Simulation summary

Within r²SCAN with HSE06 band edges, V_O in Pb4Zr3TiO12 (Pm) (Wyckoff position 1b at (0.11, 0.5, 0.43)) (remark: further charges may be stable; The perfect crystal gains by a distortion that a defect or a carrier set off in another calculation, so it is probably unstable at 0 K, and these numbers are for the undistorted form) is found to have a (2+/0) thermodynamic transition level above the valence band edge of 3.02 eV and a (2+/0) thermodynamic transition level below the conduction band edge of 0.92 eV.